When BeTb$_2$Ge$_2$ [P4/mbm, no. 127] is calculated with r²SCAN (remark: 4f moments left out), the total magnetic moment is 0.00 μB per formula unit.